Calculated properties

Compound, Space group, Theory, Result
CuInXeBr4, P3, r2SCAN+rVV10, mean atomic volume 32.6 Å3/atom
L12 Ni₃Pd, -, DFT-r2SCAN, interband contribution to ε2 at 3 eV 8.2; interband contribution to ε2 at 5 eV 4.7